Computed values

| Crystal | Symmetry | Functional | Result |
|---|---|---|---|
| cubic IrNbTaHf | F-43m, #216 | rSCAN | unit cell volume (Z = 4) 276.4 Å³; volume per atom 17.28 Å³ |
| orthorhombic MoV | Cmmm, #65 | HSEsol | unit cell volume 55.51 Å³; number of formula units Z 2 |
| hexagonal PbScPBr2 | P-6m2, #187 | DFT-LDA | volume of the conventional unit cell (5 atoms) 168.1 Å³ |
| tetragonal SnCaSb2 | P4/mmm, #123 | GGA-PBEsol | unit cell volume 118.6 Å³; number of atoms in the cell 4; volume per atom 29.65 Å³ |
| orthorhombic HfPbBi2O6 | Pmm2, #25 | SCAN | volume of the unit cell 169.6 Å³; number of atoms in the cell 10 |
| Ag2Ru5 | I4/mmm | GGA-PBEsol | unit-cell volume (14 atoms) 200.0 Å³ |
| tetragonal ZnBeSi2As4 | I-4, #82 | HSE | conventional cell volume 323.4 Å³; number of atoms in the cell 16; volume per atom 20.21 Å³ |
| orthorhombic Co4YLa3 | Imm2, #44 | r²SCAN | unit cell volume 362.4 Å³; number of formula units Z 2 |
| orthorhombic In3SbS2 | Cmc21, #36 | r2SCAN+rVV10 | cell volume V 786.0 Å³; number of formula units Z 4 |
| tetragonal PbSn3Ag4Ba2 | P-4m2, #115 | r²SCAN | cell volume 273.6 Å³; number of atoms in the cell 10 |
| Li2Ca2PAs | Pmm2 | GGA-PBE | cell volume V 125.2 Å³; number of atoms in the cell 6 |
| tetragonal Sc2YLaO6 | I-42m, #121 | MACE-MPA-0+D3(BJ) (machine-learned potential) | unit-cell volume (Z = 2) 255.2 Å³; volume per atom 12.76 Å³ |
| monoclinic CuCo3Se4S4 | C2/m, #12 | PET-MAD-S 1.6 (machine-learned potential) | volume of the conventional unit cell 410.9 Å³; number of formula units Z 2 |
| tetragonal Zn2CaSiAs | I4mm, #107 | r²SCAN | volume of the unit cell (10 atoms) 190.9 Å³ |
| orthorhombic Li2OHI | Pnma, #62 | r2SCAN+rVV10 | conventional cell volume (Z = 4) 373.2 Å³ |
| cubic SnNb2Ti | F-43m, #216 | r²SCAN | volume of the unit cell (16 atoms) 292.0 Å³; volume per atom 18.25 Å³ |
| NbNi6Si | Pm-3m | GGA-PBEsol | conventional cell volume (32 atoms) 357.4 Å³ |
| orthorhombic Pd2Mg | Pnma, #62 | r²SCAN | conventional cell volume 183.5 Å³; number of formula units Z 4; volume per atom 15.29 Å³ |
| monoclinic SnTiS4 | P2/m, #10 | DFT-LDA | cell volume (6 atoms) 118.4 Å³ |
| orthorhombic MoMg3N3 | Cmcm, #63 | GGA-PBEsol | volume of the conventional unit cell 322.3 Å³; number of atoms in the cell 28 |
| orthorhombic ZnCa5O6 | Amm2, #38 | rigid-ion Morse (force field) | unit cell volume (Z = 2) 379.7 Å³; volume per atom 15.82 Å³ |
| VMo6 | C2/m | MACE-MPA-0 (machine-learned potential) | unit-cell volume (Z = 2) 215.3 Å³ |
| tetragonal RhLaP | I41md, #109 | r²SCAN | unit cell volume 246.6 Å³; number of formula units Z 4 |
| hexagonal ReSnTe4 | P-6m2, #187 | rev-vdW-DF2 | unit cell volume 170.4 Å³; number of atoms in the cell 6; volume per atom 28.39 Å³ |